Simulation summary

Formula  Symmetry  Method  Result  experimental value
K<sub>2</sub>TaBr<sub>6</sub>  P2<sub>1</sub>/c  r2SCAN+rVV10  energy above the convex hull 2 meV atom⁻¹; cohesive energy (E<sub>coh</sub>) 3.59 eV per atom; crystal density 4.37 g/cc; ΔE<sub>f</sub> with SOC -1.470 eV per atom  -
C<sub>7</sub>H<sub>14</sub>BrNO  P-1  r2SCAN+rVV10  energy above the convex hull 183 meV atom⁻¹; cohesive energy (E<sub>coh</sub>) 4.20 eV per atom; crystal density 1.60 g/cc  -
MgO  R-3m  r²SCAN  energy above the convex hull 66 meV atom⁻¹; cohesive energy (E<sub>coh</sub>) 5.18 eV per atom; crystal density 3.57 g/cc  MgO (Fm-3m): cohesive energy = 1000 kJ/mol (not a direct heat of vaporisation); MgO (periclase, Fm-3m): density = 3.6 g/cm³ (298 K)
(SeCl<sub>3</sub>)(AsF<sub>6</sub>)  P2<sub>1</sub>/c  r2SCAN+rVV10  energy above the convex hull 0.0 meV atom⁻¹; cohesive energy (E<sub>coh</sub>) 3.05 eV per atom; crystal density 3.12 g/cc  -
RbNa<sub>2</sub>CuO<sub>2</sub>  I4mm  r²SCAN  energy above the convex hull 0.0 meV atom⁻¹; cohesive energy (E<sub>coh</sub>) 3.30 eV per atom; crystal density 3.65 g/cc  -
AgScS<sub>2</sub>  P-3m1  r²SCAN  energy above the convex hull 0.0 meV atom⁻¹; cohesive energy (E<sub>coh</sub>) 4.63 eV per atom; crystal density 4.68 g/cc  -
LiHgPu<sub>2</sub>O<sub>8</sub>  Cmmm  r²SCAN  energy above the convex hull 64 meV atom⁻¹; cohesive energy (E<sub>coh</sub>) 4.70 eV per atom; crystal density 8.24 g/cc; ΔE<sub>f</sub> with SOC -2.168 eV per atom  -
Cs<sub>2</sub>MnI<sub>4</sub>  P2<sub>1</sub>/m  r2SCAN+U+rVV10  energy above the convex hull 5 meV atom⁻¹; crystal density 4.23 g/cc; ΔE<sub>f</sub> with SOC -1.393 eV per atom  -
C<sub>13</sub>H<sub>18</sub>BrNO  P2<sub>1</sub>  r2SCAN+rVV10  energy above the convex hull 182 meV atom⁻¹; cohesive energy (E<sub>coh</sub>) 4.58 eV per atom; crystal density 1.55 g/cc  -
Li<sub>2</sub>Ta<sub>2</sub>O<sub>3</sub>F<sub>6</sub>  P3<sub>1</sub>21  r²SCAN  energy above the convex hull 0.0 meV atom⁻¹; cohesive energy (E<sub>coh</sub>) 5.87 eV per atom; crystal density 4.70 g/cc; ΔE<sub>f</sub> with SOC -3.335 eV per atom  -
RbGaH<sub>2</sub>  Pnma  r²SCAN  energy above the convex hull 0.0 meV atom⁻¹; cohesive energy (E<sub>coh</sub>) 2.37 eV per atom; crystal density 3.29 g/cc  -
Li<sub>2</sub>CaMnI<sub>6</sub>  R3  r2SCAN+U+rVV10  energy above the convex hull 36 meV atom⁻¹; crystal density 4.40 g/cc; ΔE<sub>f</sub> with SOC -1.303 eV per atom  -
K2NaScF6  I4/m  r²SCAN  energy above the convex hull 0.0 meV atom⁻¹; cohesive energy (E<sub>coh</sub>) 4.79 eV per atom; crystal density 2.89 g/cc  -
ordered Mg<sub>0.5</sub>Zn<sub>0.5</sub>O  R-3m  r²SCAN  energy above the convex hull 50 meV atom⁻¹; cohesive energy (E<sub>coh</sub>) 4.47 eV per atom; crystal density 5.31 g/cc  -
K<sub>2</sub>PuO<sub>4</sub>(O<sub>2</sub>)  C2/m  r²SCAN  energy above the convex hull 57 meV atom⁻¹; cohesive energy (E<sub>coh</sub>) 4.32 eV per atom; crystal density 4.14 g/cc; ΔE<sub>f</sub> with SOC -1.923 eV per atom  -
C<sub>21</sub>H<sub>21</sub>NO  P1  r2SCAN+rVV10  energy above the convex hull 168 meV atom⁻¹; cohesive energy (E<sub>coh</sub>) 5.02 eV per atom; crystal density 1.30 g/cc  -
ordered Cd<sub>0.5</sub>Zn<sub>0.5</sub>S  R3m  r²SCAN  energy above the convex hull 36 meV atom⁻¹; cohesive energy (E<sub>coh</sub>) 2.97 eV per atom; crystal density 4.49 g/cc  -
CaPb<sub>2</sub>WO<sub>6</sub>  P2<sub>1</sub>/c  r²SCAN  energy above the convex hull 54 meV atom⁻¹; cohesive energy (E<sub>coh</sub>) 5.44 eV per atom; crystal density 8.64 g/cc; ΔE<sub>f</sub> with SOC -2.099 eV per atom  -
AlSnAsO6  P-31c  r²SCAN  energy above the convex hull 11 meV atom⁻¹; cohesive energy (E<sub>coh</sub>) 5.04 eV per atom; crystal density 5.94 g/cc; ΔE<sub>f</sub> with SOC -2.059 eV per atom  -
C<sub>17</sub>H<sub>18</sub>O  P-1  r2SCAN+rVV10  energy above the convex hull 127 meV atom⁻¹; cohesive energy (E<sub>coh</sub>) 4.99 eV per atom; crystal density 1.27 g/cc  -
LiAgCu<sub>2</sub>O<sub>2</sub>  Ibam  r²SCAN  energy above the convex hull 78 meV atom⁻¹; cohesive energy (E<sub>coh</sub>) 3.83 eV per atom; crystal density 6.29 g/cc  -
RbPdAlF<sub>6</sub>  Pnma  r²SCAN  energy above the convex hull 0.0 meV atom⁻¹; cohesive energy (E<sub>coh</sub>) 4.43 eV per atom; crystal density 4.25 g/cc  -
cesium molybdenyl iodate (CsMoO<sub>3</sub>(IO<sub>3</sub>))  Pna2<sub>1</sub>  r²SCAN  energy above the convex hull 0.0 meV atom⁻¹; cohesive energy (E<sub>coh</sub>) 4.24 eV per atom; crystal density 4.85 g/cc; ΔE<sub>f</sub> with SOC -1.502 eV per atom  -
In<sub>2</sub>WO<sub>6</sub>  P2<sub>1</sub>2<sub>1</sub>2<sub>1</sub>  r²SCAN  energy above the convex hull 8 meV atom⁻¹; cohesive energy (E<sub>coh</sub>) 5.36 eV per atom; crystal density 7.65 g/cc; ΔE<sub>f</sub> with SOC -2.041 eV per atom  -
CuMgMn<sub>3</sub>O<sub>8</sub>  Cm  r2SCAN+U  energy above the convex hull 68 meV atom⁻¹; crystal density 4.51 g/cc  -
Cs3Ag2CdF9  P-3m1  r²SCAN  energy above the convex hull 23 meV atom⁻¹; cohesive energy (E<sub>coh</sub>) 3.40 eV per atom; crystal density 5.66 g/cc  -
scheelite gadolinium vanadate  -  r²SCAN  energy above the convex hull 22 meV atom⁻¹; cohesive energy (E<sub>coh</sub>) 6.57 eV per atom; crystal density 6.18 g/cc  GdVO4 (I41/amd): density = 5.47 g/cm³ (single crystal)
SrThN<sub>2</sub>  P6<sub>3</sub>/mmc  r²SCAN  energy above the convex hull 21 meV atom⁻¹; cohesive energy (E<sub>coh</sub>) 5.84 eV per atom; crystal density 7.90 g/cc; ΔE<sub>f</sub> with SOC -1.516 eV per atom  -
K<sub>2</sub>PuTiTe<sub>4</sub>  P2/m  r2SCAN+rVV10  energy above the convex hull 29 meV atom⁻¹; cohesive energy (E<sub>coh</sub>) 3.78 eV per atom; crystal density 5.45 g/cc; ΔE<sub>f</sub> with SOC -1.206 eV per atom  -
Sn<sub>2</sub>O(PO<sub>4</sub>)<sub>2</sub>  Pnma  r²SCAN  energy above the convex hull 74 meV atom⁻¹; cohesive energy (E<sub>coh</sub>) 5.07 eV per atom; crystal density 3.98 g/cc; ΔE<sub>f</sub> with SOC -2.075 eV per atom  -
CsAm(SO<sub>4</sub>)<sub>2</sub>  P-3  r²SCAN  energy above the convex hull 0.0 meV atom⁻¹; cohesive energy (E<sub>coh</sub>) 4.74 eV per atom; crystal density 4.26 g/cc; ΔE<sub>f</sub> with SOC -2.112 eV per atom  -
C<sub>17</sub>H<sub>13</sub>AgClN<sub>3</sub>O<sub>4</sub>S  P-1  r2SCAN+rVV10  energy above the convex hull 283 meV atom⁻¹; cohesive energy (E<sub>coh</sub>) 5.05 eV per atom; crystal density 2.06 g/cc  -